DFT results

Calculations on monoclinic gadolinium ruthenium oxide Gd<sub>2</sub>RuO<sub>5</sub> (No. 14) with r2SCAN+rVV10 yield a calculated band gap of 0.00 eV. Calculations on N on S's site in SrGaAlS4 (P4/nbm) with r2SCAN with HSE06 band edges (remark: further charges may be stable) yield an emission width at 300 K (electron capture at charge 0) of 0.58 eV. Calculations on monoclinic Hf<sub>2</sub>GeO<sub>6</sub> (No. 15) with DFT-r2SCAN yield a formation energy of -3.12 eV per atom. Calculations on trigonal Ag-Cu-In compound Ag<sub>4</sub>CuIn<sub>3</sub> (No. 156) ((11-20) in-plane biaxial strain of -0.8%) with DFT-PBEsol yield a density of states within about 0.2 eV of the Fermi level of 0.275 states/eV per atom, an energy relative to the unstrained cell of 1.001 meV/atom and a mean in-plane stress, positive in tension of -1.061 GPa. With r2SCAN+U, we obtain for Tutton salt Tl<sub>2</sub>Ni(SeO<sub>4</sub>)<sub>2</sub>·6H<sub>2</sub>O an energy above hull of 0.0 meV/atom, a density of 4.07 g/cm³ and a formation energy with spin-orbit coupling of -1.058 eV/atom. With r2SCAN+SOC, we obtain for CsAsP2Se7 (C2) a valence spin splitting of 61 meV, a conduction spin splitting of 8 meV and a conduction spin splitting coefficient α of 0.26 eV Å. Calculations on orthorhombic strontium calcium gallium oxide SrCaGa<sub>4</sub>O<sub>8</sub> (No. 44) with DFT-r2SCAN yield a mean electron effective mass of 0.37 electron masses. Calculations on the (130) surface plane of orthorhombic Sc<sub>4</sub>TeS<sub>2</sub> (No. 63) (top layer Te, then Sc) with DFT-r2SCAN yield an outer atoms move out from slab middle (Te) of 0.22 Å. Calculations on a Cr-for-Ti substitution in beta-barium orthotitanate (at the allowed chemical potentials that minimize its formation energy) with r2SCAN with HSE06 band edges (remark: Its formation energy is below zero at every Fermi level, so either the crystal takes up this defect in bulk, or a competing phase that would limit it isn't listed) yield a formation energy with Fermi level at valence band top (charge +2) of -4.78 eV, a formation energy with Fermi level at valence band top (charge +1) of -2.89 eV, a formation energy with Fermi level at valence band top (charge 0) of -0.14 eV, a formation energy with Fermi level at valence band top (charge -1) of 4.51 eV, a formation energy with Fermi level at valence band top (charge -2) of 9.62 eV and a formation energy with Fermi level at valence band top (charge -3) of 15.19 eV. With DFT-r2SCAN, we obtain for tetragonal ThCuAsO (No. 129) a states at Fermi level with spin-orbit coupling of 0.02 per eV per atom. Calculations on interstitial H in monoclinic HfGe<sub>2</sub>O<sub>6</sub> (No. 15) (at the allowed chemical potentials that minimize its formation energy) with r2SCAN with HSE06 band edges yield a formation energy with Fermi level in mid gap of 0.29 eV. With DFT-r2SCAN, we obtain for rhombohedral tantalum gold sulfide Ta<sub>14</sub>AuS<sub>2</sub> (No. 148) (remark: metallic, and in good metals electrons carry most of the heat) a bulk over shear modulus of 2.21, a longitudinal sound speed of 4.66 km/s, a transverse sound speed of 2.48 km/s, a mean sound speed of 2.77 km/s, a Debye temperature of 319 K and a minimum lattice thermal conductivity of 0.80 W/(m K). With DFT-r2SCAN, we obtain for tetragonal barium ruthenium silver phosphide BaRuAgP (No. 129) a permittivity at 633 nm (ε1) of -0.30 and a permittivity at 633 nm (ε2) of 14. Calculations on Co2NiAg3 (P3m1) (-1% biaxial strain in the (0001) plane) with PBEsol+DMFT yield a largest lasting moment of a d shell in the paramagnet of 1.528 μB, a largest instantaneous moment of a d shell of 1.837 μB and a mass enhancement of the quasiparticles of 4.030. Calculations on P6<sub>3</sub>/mcm Ti<sub>5</sub>Si<sub>3</sub>(10-10) deposited on F-43m CdSe(110) with r2SCAN+rVV10 yield a shortest distance across of 2.53 Å and an interface dipole of -0.75 eV. Calculations on orthorhombic tantalum manganese boride Ta<sub>2</sub>MnB<sub>2</sub> (No. 71) with DFT-r2SCAN yield a resistivity times mean free path along worst axis of 22.9 ×10⁻¹⁶ Ω m².